DFT results

ErOI in P4/nmm; r²SCAN+rVV10; formation energy from the elements: -3.09 eV/atom
Zn5Al4 in I4/mmm; DFT-r2SCAN; bulk modulus B0: 91 GPa
β-gallium monosulfide in P63/mmc; DFT-r2SCAN; Fröhlich polaron binding energy Ep (hole): 33 meV; Fröhlich polaron binding energy Ep (electron): 28 meV
SrPbHgO2Cl2 in Cm; DFT-r2SCAN; energy offset between the first and second valence bands: 0.66 eV